Computed values

antiperovskite Fe<sub>3</sub>RhN | r2SCAN | unit cell volume (Z = 1): 56.50 Å³
MgNi<sub>2</sub>Ga (P4<sub>2</sub>/mmc) | PBEsol | unit cell volume: 202.2 Å³ | number of formula units Z: 4
Li<sub>7</sub>Si<sub>2</sub>B (R-3m) | PBE | unit cell volume (hexagonal axes): 383.1 Å³ | number of atoms in the cell: 30
Ag<sub>2</sub>Pd<sub>3</sub>Sn (C2/m) | optB88-vdW | cell volume (Z = 2): 205.5 Å³
Cd<sub>2</sub>AsCl<sub>2</sub> (P2<sub>1</sub>/c) | r2SCAN+rVV10 | volume of the conventional unit cell: 509.4 Å³ | number of formula units Z: 4 | volume per atom: 25.47 Å³
tetragonal Pt2Ni2AgIrAl6 (I4mm, #107) | HSE06 | unit cell volume: 326.6 Å³ | number of formula units Z: 2
ZrSn2O6 (P-31m) | rigid-ion Morse (force field) | unit-cell volume (9 atoms): 108.7 Å³ | volume per atom: 12.08 Å³
KBiTi2O6 (R3) | HSE06 | unit cell volume (hexagonal axes): 371.4 Å³ | number of formula units Z: 3